DFT results

LiHfIrGe (F-43m, No. 216) / r2SCAN meta-GGA / cell volume 241.0 Å³ / number of formula units Z 4